Calculated properties

r²SCAN with HSE06 band edges gives c-BN (110) contacted by TiGa₃ (remark: this method failed its lab check) an electron barrier of 2.87 eV and a hole barrier of 2.91 eV.